- Li2AuGa (space group F-43m): DFT (r2SCAN) volume of the conventional unit cell (16 atoms) 234.2 Å³
- SOCl3 (space group P1, No. 1): r2SCAN+D4 volume of the unit cell (10 atoms) 263.4 Å³, volume per atom 26.34 Å³
- SrTaO3 (space group I4/mcm): hybrid DFT (HSE06) unit cell volume (Z = 4) 260.6 Å³, volume per atom 13.03 Å³
- zincblende AlSb: DFT (PBE) cell volume V (Z = 4) 240.8 Å³, volume per atom 30.10 Å³
- spinel MnFe2O4 (space group Fd-3m): r2SCAN+rVV10 unit cell volume (Z = 8) 599.8 Å³
- La2CuO4 (space group P6/mmm): DFT (r2SCAN) unit cell volume 113.4 Å³, number of formula units Z 1, volume per atom 16.20 Å³
- VMo2Mn (space group F-43m): AM05 volume of the unit cell (16 atoms) 214.8 Å³
- manganese chromium fluoride MnCrF7 (space group C2221, No. 20): r2SCAN+U+rVV10 volume of the conventional unit cell (72 atoms) 810.7 Å³
- Bi2O3 (space group P31c): HSE06+D3 conventional cell volume 299.6 Å³, number of formula units Z 4
- Rh-Ni compound Rh3Ni5 (space group I-4m2, No. 119): DFT (r2SCAN) (remark: doubtful) unit cell volume 192.4 Å³, number of formula units Z 2, volume per atom 12.03 Å³
- Fe-Pt compound FePt (space group Imm2, No. 44): DFT (PBEsol) conventional cell volume 215.0 Å³, number of formula units Z 8
- Au-Cu-Sn compound Au2CuSn4 (space group C2/m, No. 12): DFT (PBEsol) unit cell volume (14 atoms) 308.8 Å³, volume per atom 22.05 Å³
- lead lanthanum tantalum oxide Pb2LaTaO6 (space group R-3, No. 148): DFT (PBE) unit cell volume (hexagonal axes) 477.8 Å³, number of formula units Z 3
- MgSc2GeN4 (space group I-42m, No. 121): MACE-MPA-0 (machine-learned potential) cell volume V (16 atoms) 216.4 Å³
- cadmium mercury sulfide Cd2Hg3S5 (space group R3m, No. 160): SOGGA cell volume V (hexagonal axes) 747.8 Å³, number of formula units Z 3
- AlOBr (space group P21/c, No. 14): r2SCAN+rVV10 cell volume V 250.9 Å³, number of formula units Z 4